First-principles data

PET-OMat-S (machine-learned potential) predicts that monoclinic Pt4GeSi3 in P21, monoclinic has a unit cell volume (16 atoms) of 252.0 Å³ and a volume per atom of 15.75 Å³.

PET-MAD-S 1.6 (machine-learned potential) gives Zn4Se3Te in Amm2 a volume of the unit cell (16 atoms) of 386.4 Å³ and a volume per atom of 24.15 Å³.

r2SCAN gives cubic VFe in Pm-3m, cubic (remark: doubtful) a cell volume V (2 atoms) of 25.20 Å³.

r2SCAN+rVV10 predicts that InSnF3 in Cm has a unit cell volume (10 atoms) of 192.4 Å³.